Computed values

Formula & Symmetry & Method & Result \\
\hline
LaMnF$_{7}$ & P2$_{1}$/c & r2SCAN+U & conventional cell volume 528.8 Å³; number of atoms in the cell 36 \\
calcium zinc oxysulfide & P6$_{3}$mc & PBEsol & conventional cell volume 135.3 Å³; number of formula units Z 2; volume per atom 16.91 Å³ \\
NiIrSb$_{6}$ & C2/m & r2SCAN+rVV10 & conventional cell volume (32 atoms) 786.6 Å³; volume per atom 24.58 Å³ \\
iron monoboride & Cmcm & PBEsol & conventional cell volume (Z = 4) 62.02 Å³ \\